r2SCAN predicts that HfMoB2 [Amm2] has a density of 10.78 g/cm³, a mean distance to the nearest neighbour of 2.121 Å, a lattice constant a of 3.162 Å, a lattice constant b of 3.264 Å, a lattice constant c of 8.836 Å and a mean distance from the Hf site to its 7 nearest neighbours of 2.467 Å.
r²SCAN+rVV10 predicts that P-6m2 TaN(10-11) on I4/mmm Th2N2Te(101) has a shortest distance across of 2.01 Å and an interface dipole of 2.86 eV.
r2SCAN predicts that Gd₂RuO₆ [C2/c] has a net moment of 0.0 μB/atom.
r2SCAN predicts that BaAg₅ [P6/mmm] has an energy of formation of -0.2 eV/atom.
GW (G0W0@r²SCAN) predicts that Rb2MoO4 [C2/m] has a computed least direct gap of 7.51 eV, a quasiparticle weight at valence top of 0.77, a quasiparticle weight at conduction bottom of 0.87, a computed band gap with spin-orbit coupling of 7.36 eV and a computed least direct gap with spin-orbit coupling of 7.51 eV.
r2SCAN gives Pt₂InGa [Pmmn] a colour CIELAB (L*) of 77, a colour CIELAB (a*) of 0.00, a colour CIELAB (b*) of 2 and a colour CIELAB (C*) of 2.
PBEsol with the coupling to phonons gives Tc₂Si [I4/mmm] a Sommerfeld coefficient γ of 4.82 mJ/(mol K²).
r²SCAN+rVV10 gives NaUO₃Cl [P2₁/m] an electron mass (along b) of 3.3 m_e.
r2SCAN predicts that Hf6Co2N [P21/c] has a states at the Fermi level per eV per atom of its element (Hf 5d) of 0.76, a states at the Fermi level per eV per atom of its element (Co 3d) of 0.66 and a states at the Fermi level per eV per atom of its element (N 2p) of 0.061.
PBEsol predicts that Ca₃W₂N₆ [I4/mmm] (-1% biaxial strain in the (001) plane) has a density of states within about 0.4 eV of the Fermi level of 0.101 states/eV per atom, an energy relative to the unstrained cell of 3.146 meV/atom and a mean in-plane stress, positive in tension of -3.598 GPa.
PBEsol gives CsRb₂KH₄ [P4/mmm] a transverse speed of sound in a polycrystal of 1.798 km/s and an elastic Debye temperature of 198.2 K.
r2SCAN gives BaSrYNbO₆ [F4̄3m] a distance to the next valence band of 0.00 eV.